When Ba₈N₂S [C2/m] is calculated with r²SCAN+rVV10, the mean atomic volume is 51.6 Å3/atom. When C12H18BrN4O3Re [P-1] is calculated with r²SCAN+rVV10, the mean atomic volume is 9.8 Å3/atom. We ran DFT-r2SCAN on CdSiCl₆ [R3̄] and found that its mean atomic volume is 22.3 Å3/atom. We ran DFT-PBEsol on Na₂HOBr [P2₁/m] and found that its mean atomic volume is 16.5 Å3/atom. We ran DFT-PBEsol on Nb₂AuC [P6₃/mmc] and found that its mean atomic volume is 14.6 Å3/atom. We ran r²SCAN+rVV10 on CsHgGeSe₃ [C2/m] and found that its mean atomic volume is 32.0 Å3/atom. We ran HSEsol on MnRuZn₄ [P4/mmm] (remark: doubtful: it relaxed to a cell whose proportions differ from the given one's by over 8%) and found that its mean atomic volume is 14.2 Å3/atom. We ran r²SCAN+rVV10 on CaPbMnSe₃ [Cmcm] and found that its mean atomic volume is 25.9 Å3/atom.